Task: estimate the r²SCAN result for Sc2MnSe4 [C2/m].
Answer: electron effective mass along [010] 0.36 m_0, electron effective mass at 5° from the c axis 1.3 m_0 and effective electron mass at 5° to the a* axis 2.9 m_0